interface between ScNiGa2 and 3C-SiC (100) by r2SCAN -> interface energy per unit area 1.85 J/m²
interface between ZrGe2 and AlGaAs2 (001) by r2SCAN -> interface energy per unit area 0.184 J/m²
interface between Cd and InAlAs2 (001) by r2SCAN -> interface energy per unit area 0.56 J/m²
interface between SrVO3 and AlP (110) by r2SCAN -> interface energy per unit area -1.80 J/m²
interface between HfC and Ga2AsP (001) by r2SCAN -> interface energy per unit area 0.73 J/m²
interface between VNi2 and ZnO (000-1) by r2SCAN -> interface energy per unit area 0.19 J/m²
interface between Ti and 3C-SiC (100) by r2SCAN -> interface energy per unit area 0.36 J/m²
interface between TiSi and ZnO (000-1) by r2SCAN -> interface energy per unit area -1.28 J/m²
interface between NiAs2 and AlGaN2 (0001) by r2SCAN -> interface energy per unit area 1.56 J/m²
interface between WSi2 and AlSb (110) by r2SCAN -> interface energy per unit area 1.84 J/m²
interface between Ni and O-terminated diamond (100) by r2SCAN -> interface energy per unit area -1.20 J/m²
Sb on Ge(111) by r2SCAN -> interface energy per unit area 0.35 J/m²
interface between RhIn and GaAs (100) by r2SCAN -> interface energy per unit area 0.92 J/m²
interface between Cr and CdTe (001) by r2SCAN -> interface energy per unit area 1.80 J/m²
Ni3Sb on 4H-SiC(0001) by r2SCAN -> interface energy per unit area 1.05 J/m²
interface between Er2Pt and β-Ga2O3 (100) by r2SCAN -> interface energy per unit area -3.90 J/m²